Computed values

Task: estimate the DFT-PBEsol result for PdPtGe in F-43m.
Answer: unit-cell volume 194.7 Å³ and number of atoms in the cell 12

Task: estimate the DFT-r2SCAN result for CaAu4Si2 in Cmmm.
Answer: cell volume 260.1 Å³ and number of formula units Z 2

Task: estimate the SevenNet-0 (machine-learned potential) result for Rb2ZnF2I2 in I4/mmm.
Answer: conventional cell volume 408.4 Å³, number of atoms in the cell 14 and volume per atom 29.17 Å³

Task: estimate the DFT-r2SCAN result for Cu7Ge in P-6m2.
Answer: unit cell volume 94.88 Å³, number of atoms in the cell 8 and volume per atom 11.86 Å³